[GGA-PBEsol] Ca1 Cu2 Mg2 N6 Si2 Sr1 (C2): unit cell volume (28 atoms) = 337.4 Å³
[GGA-PBE] Cs4KGdO4 (R3): unit cell volume (hexagonal axes, Z = 3) = 933.6 Å³, volume per atom = 31.12 Å³
[PET-OMat-S (machine-learned potential)] C1 P1 Ti1 W1 (R3m): unit cell volume (hexagonal axes, 12 atoms) = 154.5 Å³
[mBEEF] MnP-type zirconium monotelluride: unit cell volume = 193.4 Å³, number of formula units Z = 4
[vdW-DF3-opt1] Al2 Ga1 In1 N4 (I4̄): unit cell volume = 189.8 Å³, number of formula units Z = 2
[r2SCAN meta-GGA] Bi1 Cs5 O5 (Cm): unit cell volume (22 atoms) = 569.6 Å³
[PET-MAD-S 1.6+D3(BJ) (machine-learned potential)] rocksalt lithium chloride (Fm3̄m): unit cell volume = 130.3 Å³, number of atoms in the cell = 8
[HSE06+D3] Br3 H2 I1 Sc2 (P3m1): unit cell volume = 166.7 Å³, number of formula units Z = 1, volume per atom = 20.84 Å³
[SCAN+rVV10] Na2 O4 Rb1 Re1 (I4̄): unit cell volume (16 atoms) = 259.4 Å³
[r2SCAN+rVV10] Br1 Eu2 F3 (P3̄m1): unit cell volume (6 atoms) = 107.2 Å³, volume per atom = 17.87 Å³
[PET-OMat-S (machine-learned potential)] Ge1 Si4 Sn5 (R3m): unit cell volume (hexagonal axes) = 847.4 Å³, number of formula units Z = 3, volume per atom = 28.25 Å³
[r2SCAN meta-GGA] TiTaNi14 (P4/mmm): unit cell volume (16 atoms) = 178.4 Å³, volume per atom = 11.15 Å³
[r2SCAN+rVV10] Cd1 Cs2 Te2 (Pbam): unit cell volume (10 atoms) = 476.5 Å³
[GFN1-xTB (tight binding)] C8 Si7 Sn1 (P3m1): unit cell volume = 184.4 Å³, number of atoms in the cell = 16
[r2SCAN meta-GGA] Cu1 Ge1 La1 N1 (P4/nmm): unit cell volume = 132.5 Å³, number of atoms in the cell = 8
[LAK] Hg3 Mg1 Te4 (P4̄3m): unit cell volume = 296.5 Å³, number of formula units Z = 1, volume per atom = 37.07 Å³
[PBE+D3(BJ)] Br4 Nb2 S1 Se3 (Cm): unit cell volume = 494.7 Å³, number of atoms in the cell = 20, volume per atom = 24.74 Å³
[r2SCAN+rVV10] As5 Cd6 I5 Si2 (C2): unit cell volume (36 atoms) = 1084 Å³
[rev-vdW-DF2] Cd1 O2 Sn1 (P4mm): unit cell volume = 69.65 Å³, number of formula units Z = 1
[GGA-PBE] P2 Pt1 Rb2 (Cmcm): unit cell volume (20 atoms) = 599.8 Å³, volume per atom = 29.99 Å³
[r2SCAN+rVV10] SrGa2I4 (C2/m): unit cell volume (14 atoms) = 528.6 Å³
[GGA-PBE] Cs4 Mn1 Pb1 Te4 (I4̄): unit cell volume (20 atoms) = 933.4 Å³
[r2SCAN meta-GGA] Ge2 Ho1 Ir1 (Immm): unit cell volume (32 atoms) = 598.7 Å³, volume per atom = 18.71 Å³
[r2SCAN meta-GGA] Pb3GeO8 (P2): unit cell volume (Z = 1) = 150.7 Å³